Simulation summary

compound  space group  method  remark  result
Nb10Si7  P-31m  DFT-r2SCAN  -  unit cell volume (17 atoms) 271.6 Å³
orthorhombic La2S2Te  Immm, no. 71  DFT-PBEsol  -  conventional cell volume 348.0 Å³; number of atoms in the cell 10
monoclinic ZnGaCN3  Cc, no. 9  r2SCAN+rVV10  -  unit cell volume 248.9 Å³; number of formula units Z 4
trigonal Nb3TeCl7  P3m1, no. 156  SevenNet-l3i5+D3(BJ) (machine-learned potential)  -  conventional cell volume (11 atoms) 265.3 Å³; volume per atom 24.12 Å³
tetragonal Sr3Tl  P4/mmm, no. 123  DFT (LDA)  doubtful: it relaxed to a cell whose proportions differ from the given one's by over 8%  cell volume V (4 atoms) 155.3 Å³; volume per atom 38.83 Å³
orthorhombic K2AgSb  Cmcm, no. 63  DFT-r2SCAN  -  conventional cell volume 547.5 Å³; number of formula units Z 4; volume per atom 34.22 Å³
hexagonal NaCuSnSe2  P63mc, no. 186  DFT-HSE06  -  volume of the conventional unit cell 235.9 Å³; number of formula units Z 2; volume per atom 23.59 Å³
tetragonal Hf2Si (dihafnium silicide)  I4/mcm, no. 140  HSE12s  -  cell volume V 224.7 Å³; number of formula units Z 4
EuZnGeS4  Fddd  DFT-r2SCAN  -  cell volume V 5114 Å³; number of formula units Z 32
tetragonal LaSc2Ni  P4/mmm, no. 123  DFT-r2SCAN  -  unit-cell volume 91.41 Å³; number of atoms in the cell 4; volume per atom 22.85 Å³
trigonal RbLuF4  P-3m1, no. 164  DFT-HSE06  -  unit cell volume 201.6 Å³; number of atoms in the cell 12
monoclinic HgBiSbF8  Cm, no. 8  r2SCAN+SOC  -  conventional cell volume (Z = 2) 353.6 Å³; volume per atom 16.07 Å³
CdMg4S2Te3  Cm  PET-OMAD-S+D3(BJ) (machine-learned potential)  -  volume of the unit cell 554.9 Å³; number of formula units Z 2
cubic Rb2MnHgF6  Fm-3m, no. 225  SevenNet-l3i5 (machine-learned potential)  -  cell volume 708.7 Å³; number of atoms in the cell 40
hexagonal CuAg3  P-6m2, no. 187  DFT-HSE06  -  unit cell volume (4 atoms) 65.83 Å³; volume per atom 16.46 Å³
CuPt-ordered InGaP2  -  TPSS  -  unit cell volume (hexagonal axes, 12 atoms) 281.0 Å³; volume per atom 23.42 Å³
monoclinic GdY3O6  C2, no. 5  DFT-r2SCAN  -  unit cell volume 1210 Å³; number of formula units Z 8; volume per atom 15.13 Å³
cubic CuAlC4N4  P-43m, no. 215  DFT-HSE06  -  conventional cell volume (10 atoms) 202.4 Å³
tetragonal ZrFe4As2  P42/mnm, no. 136  DFT-PBEsol  -  conventional cell volume 181.2 Å³; number of atoms in the cell 14
orthorhombic FeP3N6  Ibam, no. 72  r2SCAN+rVV10  -  volume of the conventional unit cell 404.4 Å³; number of formula units Z 4
rhombohedral Y3Se2  R-3m, no. 166  DFT-PBEsol  -  volume of the conventional unit cell (hexagonal axes) 383.2 Å³; number of atoms in the cell 15
tetragonal La5Zn4Al  P4/mmm, no. 123  PET-OMat-S (machine-learned potential)  -  unit cell volume 267.6 Å³; number of atoms in the cell 10
rhombohedral Ga2Sc3N5  R3m, no. 160  DFT-r2SCAN  -  volume of the conventional unit cell (hexagonal axes) 396.8 Å³; number of formula units Z 3
orthorhombic ZrHfC2  Pmmn, no. 59  DFT-PBEsol  -  conventional cell volume 99.94 Å³; number of formula units Z 2
CaMgTe2  P-421m  DFT-r2SCAN  -  unit-cell volume (8 atoms) 257.8 Å³
tetragonal Mn2FeSi  P4/mmm, no. 123  rMS-RPBEl  -  unit-cell volume (4 atoms) 45.76 Å³
orthorhombic Sr2Au3Ag  Fmmm, no. 69  PET-OMat-S (machine-learned potential)  -  cell volume (Z = 8) 1267 Å³; volume per atom 26.40 Å³
hexagonal HfRe2  P63/mmc, no. 194  DFT-r2SCAN  -  conventional cell volume 205.2 Å³; number of atoms in the cell 12
monoclinic PtIrGeSi3  Cm, no. 8  DFT-HSE06  -  conventional cell volume 191.3 Å³; number of atoms in the cell 12
Mn2Hf3Si4  C2/m  DFT-r2SCAN  -  cell volume V (Z = 2) 271.6 Å³
tetragonal TaZnGa2  P4/mmm, no. 123  DFT-r2SCAN  -  volume of the unit cell (4 atoms) 61.09 Å³; volume per atom 15.27 Å³
tetragonal Pb2MgOsO6  I4/m, no. 87  DFT-r2SCAN  -  volume of the unit cell (Z = 2) 249.4 Å³